We ran r2SCAN on the (001) K2NaCo(CN)6 surface (P21/c, no. 14) (outermost layer N, subsurface K and C) and found that its calculated energy gap at the surface is 4.59 eV.
We ran r2SCAN on MgNbAu2 (P4/mmm, no. 123) and found that its Nb-4d N(EF) per eV per Nb atom is 1.62 and its Au-5d N(EF) per eV per Au atom is 0.15.